## monoclinic InGa2SnS6 [C2/c]
DFT (r2SCAN) results
indium 5s density of states at the Fermi energy per eV per indium atom: 0.021
indium 5p density of states at the Fermi energy per eV per indium atom: 0.010
gallium 4s density of states at the Fermi energy per eV per gallium atom: 0.012
gallium 4p density of states at the Fermi energy per eV per gallium atom: 0.056
tin 5s density of states at the Fermi energy per eV per tin atom: 0.67
tin 5p density of states at the Fermi energy per eV per tin atom: 0.042

## La3Ni2Cu9 [Immm]
DFT (r2SCAN) results
lanthanum 5d density of states at the Fermi energy per eV per lanthanum atom: 0.64
lanthanum 4f density of states at the Fermi energy per eV per lanthanum atom: 0.075
nickel 3d density of states at the Fermi energy per eV per nickel atom: 0.43
copper 3d density of states at the Fermi energy per eV per copper atom: 0.077

## hexagonal YCo4Si [P-6m2]
DFT (r2SCAN) results
yttrium 4d density of states at the Fermi energy per eV per yttrium atom: 0.28
cobalt 3d density of states at the Fermi energy per eV per cobalt atom: 0.63
silicon 3p density of states at the Fermi energy per eV per silicon atom: 0.34

## trigonal Ba2Au6Ge [P-3m1]
DFT (r2SCAN) results
barium 5d density of states at the Fermi energy per eV per barium atom: 0.34
gold 5d density of states at the Fermi energy per eV per gold atom: 0.062
germanium 4s density of states at the Fermi energy per eV per germanium atom: 0.069
germanium 4p density of states at the Fermi energy per eV per germanium atom: 0.46

## ScMgAuAl [F-43m]
DFT (r2SCAN) results
scandium 3d density of states at the Fermi energy per eV per scandium atom: 0.51
gold 5d density of states at the Fermi energy per eV per gold atom: 0.093
aluminum 3p density of states at the Fermi energy per eV per aluminum atom: 0.36

## cubic Ni5PdS8 [F-43m]
DFT (r2SCAN) results
nickel 3d density of states at the Fermi energy per eV per nickel atom: 0.45
palladium 4d density of states at the Fermi energy per eV per palladium atom: 0.39
sulfur 3p density of states at the Fermi energy per eV per sulfur atom: 0.35

## monoclinic In4GaS6 [Cc]
r2SCAN+rVV10 results
indium 5s density of states at the Fermi energy per eV per indium atom: 0.17
indium 5p density of states at the Fermi energy per eV per indium atom: 0.056
gallium 4s density of states at the Fermi energy per eV per gallium atom: 0.002
gallium 4p density of states at the Fermi energy per eV per gallium atom: 0.014
sulfur 3p density of states at the Fermi energy per eV per sulfur atom: 0.082

## hexagonal CaAlGe [P-6m2]
DFT (r2SCAN) results
calcium 3d density of states at the Fermi energy per eV per calcium atom: 0.44
aluminum 3p density of states at the Fermi energy per eV per aluminum atom: 0.23
germanium 4s density of states at the Fermi energy per eV per germanium atom: 0.036
germanium 4p density of states at the Fermi energy per eV per germanium atom: 0.16

## monoclinic RbV5Se8 [C2/m]
DFT (r2SCAN) results
vanadium 3d density of states at the Fermi energy per eV per vanadium atom: 0.39
selenium 4p density of states at the Fermi energy per eV per selenium atom: 0.081

## rhombohedral Tl6TaCl12 [R-3]
r2SCAN+rVV10 results
thallium 6s density of states at the Fermi energy per eV per thallium atom: 0.64
thallium 6p density of states at the Fermi energy per eV per thallium atom: 0.099
tantalum 5d density of states at the Fermi energy per eV per tantalum atom: 0.13
chlorine 3p density of states at the Fermi energy per eV per chlorine atom: 0.53

## La4GeBiSe2 [P2/m]
r2SCAN+rVV10 results
lanthanum 5d density of states at the Fermi energy per eV per lanthanum atom: 0.43
lanthanum 4f density of states at the Fermi energy per eV per lanthanum atom: 0.068
germanium 4s density of states at the Fermi energy per eV per germanium atom: 0.001
germanium 4p density of states at the Fermi energy per eV per germanium atom: 0.12
bismuth 6s density of states at the Fermi energy per eV per bismuth atom: 0.001
bismuth 6p density of states at the Fermi energy per eV per bismuth atom: 0.083

## PaPt2Al [P63/mmc]
DFT (r2SCAN) results
protactinium 6d density of states at the Fermi energy per eV per protactinium atom: 0.47
protactinium 5f density of states at the Fermi energy per eV per protactinium atom: 1.43
platinum 5d density of states at the Fermi energy per eV per platinum atom: 0.12
aluminum 3p density of states at the Fermi energy per eV per aluminum atom: 0.31

## tetragonal WRhZn [P4/nmm]
DFT (r2SCAN) results
tungsten 5d density of states at the Fermi energy per eV per tungsten atom: 0.45
rhodium 4d density of states at the Fermi energy per eV per rhodium atom: 0.23
zinc 3d density of states at the Fermi energy per eV per zinc atom: 0.005

## tetragonal CaPt4Zn4 [P4_2/nmc]
DFT (r2SCAN) results
calcium 3d density of states at the Fermi energy per eV per calcium atom: 0.29
platinum 5d density of states at the Fermi energy per eV per platinum atom: 0.26
zinc 3d density of states at the Fermi energy per eV per zinc atom: 0.009

## Sc4Ni2Pd [R-3m]
DFT (r2SCAN) results
scandium 3d density of states at the Fermi energy per eV per scandium atom: 0.69
nickel 3d density of states at the Fermi energy per eV per nickel atom: 0.41
palladium 4d density of states at the Fermi energy per eV per palladium atom: 0.18

## hexagonal Sc4GeN2S [P-6m2]
DFT (r2SCAN) results
scandium 3d density of states at the Fermi energy per eV per scandium atom: 0.50
germanium 4s density of states at the Fermi energy per eV per germanium atom: 0.009
germanium 4p density of states at the Fermi energy per eV per germanium atom: 0.15
nitrogen 2p density of states at the Fermi energy per eV per nitrogen atom: 0.023
sulfur 3p density of states at the Fermi energy per eV per sulfur atom: 0.032